Computed values

With LDA, we obtain for a freestanding sheet of monoclinic HgTeSe2 (C2/m) (2 layers) a surface electron affinity χ of 4.44 eV. With rVV10, we obtain for zinc-blende AlAs (F-43m) an E_form of -0.50 eV atom⁻¹. In experiments on it, the formation enthalpy is -27.8 kcal/mol (298 K). Calculations on cubic ZrIrZnIn (F-43m) (+1% uniaxial strain along [110]) with r2SCAN yield a theoretical density of 11.09 g/cc, an average nearest-neighbor distance of 2.822 Å, a shortest bond length from In to its first coordination sphere of 2.821 Å, a maximum distance from In to its first-shell neighbors of 2.830 Å and an average lateral strain of -0.434 %. Calculations on monoclinic AgH4Te (C2/m) with r2SCAN+rVV10 yield a hole density-of-states effective mass of 0.84 m₀, an effective DOS N_v (T = 300 K) of 1.9e+19 cm⁻³ and a splitting of the top two valence bands of 0.55 eV. Calculations on tetragonal MgCdZn2Be4Te8 (P-4) with derived from a search for surface states (r2SCAN) (remark: may differ on a face or cut of like energy) yield a semi-local surface gap normalised to the bulk value, E_g,surf/E_g,bulk of 95 %. With r2SCAN, we obtain for monoclinic SrAgVO4 (101) (P21/m) (O termination above 3 O) an outward relaxation of surface O atoms relative to the slab center of 0.27 Å. With r2SCAN+rVV10 with HSE06 band edges, we obtain for cubic antiperovskite K3OI(100) deposited on orthorhombic Bi2TeO5(100) a valence band step from Bi2TeO5 to K3OI of 0.346 eV and a conduction band step from Bi2TeO5 to K3OI of -0.386 eV. With r2SCAN, we obtain for Gd3AlO6 (Cmc21) a principal component of the electric field gradient at the aluminum site of -1.34 ×10²¹ V/m², an asymmetry parameter of the electric field gradient at Al of 0.44, a magnitude of e²qQ/h at the Al site of 4.73 MHz and a highest Al NQR frequency of 1.37 MHz. With r2SCAN shifted to the HSE06 gap, we obtain for ZnS (P3m1) a threshold energy for direct absorption of 1 per micrometer of 3.43 eV, a theoretical offset of the absorption onset above the band gap of 0.03 eV, a threshold energy for direct absorption of 10 per micrometer of 4.63 eV, an optical absorption coefficient for vertical transitions at a wavelength of 589 nm of 0.00 per μm and an ideal solar cell efficiency for a 0.5 μm thick absorber with direct absorption only of 1.5 %. With a dielectric-dependent hybrid with spin–orbit coupling, we obtain for the junction between β-Ga2O3 and β-(Al0.125Ga0.875)2O3 grown on β-(Al0.125Ga0.875)2O3(001) (remark: this method failed a lab check: barrier for holes) a valence band step from β-(Al0.125Ga0.875)2O3 to β-Ga2O3 of 0.013 eV. With HSE06, of the electrons alone, at long wavelengths, we obtain for orthorhombic TiO2 (Pbcn) a n_max − n_min of 0.116 and a refractive index n of 2.446. Measurements on TiO2 (phase not stated) find a refractive index of 2.586. Measurements on TiO2 (rutile, P42/mnm) find a size of the birefringence of 0.287 (mean value). Calculations on trigonal NiIr2Ga3 (P-3m1) with r2SCAN yield a resistivity–mean free path product along the worst axis of 36.3 ×10⁻¹⁶ Ω m².